TaPd2Zn in P4/mmm
functional: PBEsol+DMFT
largest long-lived d-shell local moment in the paramagnetic state: 0.000 μB
highest instantaneous on-site magnetic moment of the d electrons: 0.680 μB
quasiparticle mass enhancement: 1.010

Sc6MnGa5 in Immm, (001) surface, 6.9 Å film
functional: hybrid DFT (HSE06)
work function: 4.1 eV

Sc5Al3 in P4/mmm
functional: PET-OMAD-S (machine-learned potential)
elastic tensor component C44: 69.89 GPa
Poisson's ratio νH in the Hill approximation: 0.265
isotropic aggregate VP: 5.928 km/s
polycrystalline transverse sound velocity: 3.350 km/s
Debye temperature derived from elastic moduli: 407.2 K

Mg3NiGa3Ge2 in P-62m
functional: DFT (r2SCAN)
mean atoms-in-molecules (AIM) basin volume for Mg: 6.2 Å³
mean atoms-in-molecules (AIM) basin volume for Ni: 18.8 Å³
mean atoms-in-molecules (AIM) basin volume for Ga: 18.3 Å³
mean atoms-in-molecules (AIM) basin volume for Ge: 29.6 Å³

SrCu2GeSe4 in Ama2, mobile holes (h⁺)
functional: r²SCAN with spin–orbit coupling
remark: The undoped crystal's own electrons and holes change the coefficient by 10 μV/K or more up to 10¹⁹ per cm³ at 900 K, and the second set's often at heavier doping and lower temperature too. Those values hang on the gap, and on giving electrons and holes the same relaxation time. r2SCAN usually makes a gap too narrow. HSE06 gives these bands a gap of 1.70 eV
thermopower at 600 K for a doping level of 1e+18 cm⁻³: 654 μV K⁻¹
thermopower at 600 K for a doping level of 1e+19 cm⁻³: 457 μV K⁻¹
thermopower at 600 K for a doping level of 1e+20 cm⁻³: 264 μV K⁻¹
thermopower at 600 K for a doping level of 1e+21 cm⁻³: 103 μV K⁻¹

ordered Ba0.5Ca0.5Te2 in P4/nbm
functional: r²SCAN with spin–orbit coupling
remark: The undoped crystal's own electrons and holes change the coefficient by 10 μV/K or more up to 10¹⁹ per cm³ at 600 K and up to 10¹⁹ at 900 K, and the second set's often at heavier doping and lower temperature too. Those values, of which some even have their sign reversed, hang on the gap, and on giving electrons and holes the same relaxation time. r2SCAN usually makes a gap too narrow. HSE06 gives these bands a gap of 0.80 eV
Seebeck coefficient S (undoped, DOS scattering, 300 K): 698 μV K⁻¹
Seebeck coefficient S (undoped, DOS scattering, 600 K): 377 μV K⁻¹
Seebeck coefficient S (undoped, DOS scattering, 900 K): 263 μV K⁻¹

Y4Se3SCl4 in Fmm2
functional: HSE06+D3(BJ)
remark: without LO-TO splitting
highest-frequency Γ mode without LO–TO splitting: 291 cm-1

Mn3Co4Si in Im-3m
functional: DFT (r2SCAN)
site magnetic moment (max.): 3.05 μB
spontaneous magnetization: 1.70 T
Fermi-level spin polarization magnitude: 93 %
energy gain of the FM state over the most stable alternative spin configuration: 98 meV per magnetic atom

ScGaWO6 in P-31c, on the lattice of ScInWO6
functional: hybrid DFT (HSE06)
mean nearest-neighbour distance: 1.978 Å
⟨dNN⟩ (Ga site, 6-fold coordination): 2.131 Å

TaW3Ru2 in Cmmm, fixed TaW3Ag2 cell
functional: HISS
computed electronic band gap: 0.0 eV

B2SbAs in Cm, uniaxial strain ∥ [100]: +3%, transverse dimensions constant
functional: r²SCAN-L
computed electronic band gap: 0.6 eV

CuTa2O6 in P42/mnm, (110) surface, ending in 3 O over Cu2Ta4O6
functional: DFT (r2SCAN)
azimuthally averaged tensile surface stress: 2.7 N/m